When Ba2BiCoO5 (space group P2_1/c) is calculated with r2SCAN+U, the total magnetic moment per formula unit is 0.00 μB.

We ran DFT (PBEsol) on CrTiTaC3 (space group Imm2) (remark: another spin order may be lower) and found that its magnetic moment per formula unit is 1.50 μB.

When Fe3Si (triiron silicide) (space group Fm-3m) is calculated with DFT (PBE), the magnetic moment is 4.89 μB/formula unit.

We ran DFT (r2SCAN) on ScAl7N8 (space group Cm) and found that its total spin moment is 0.00 μB per formula unit.

When Cs2RbI3 (space group I4/mmm) is calculated with DFT (r2SCAN), the magnetic moment per formula unit is 0.00 μB.

We ran DFT (r2SCAN) on Ti5MoC2N4 (space group R3m) and found that its magnetic moment per formula unit is 0.00 μB.

We ran r2SCAN+U on MnGe2O6 (space group C2/c) and found that its magnetic moment is 0.00 μB per formula unit.

When C2N2S (space group Cmcm) is calculated with r2SCAN+D4, the magnetic moment is 0.00 μB per formula unit.

We ran DFT (PBEsol) on KPbVO4 (space group Pnma) and found that its net magnetic moment per formula unit is 0.00 μB.

We ran B3LYP on PbTaSe2 (space group P-6m2) and found that its total magnetic moment per formula unit is 0.19 μB.

We ran r2SCAN+U+rVV10 on Rb3Fe2Cl9 (space group P-3m1) and found that its net moment is 0.00 μB/formula unit.

When Pt2Be (space group Cmcm) is calculated with DFT (r2SCAN), the net magnetic moment per formula unit is 0.00 μB.

When Ba2NiO3 (space group Cmcm) is calculated with r2SCAN+U, the net magnetic moment is 0.00 μB/formula unit.

We ran DFT (r2SCAN) on Rb2CoRh2S4 (space group Fmmm) and found that its total magnetic moment is 3.00 μB/formula unit.

When CaMnGe (space group Amm2) is calculated with DFT (r2SCAN), the total spin moment per formula unit is 0.00 μB.

When CuZn2AlS4 (space group I-42m) is calculated with DFT (r2SCAN), the magnetic moment is 0.00 μB/formula unit.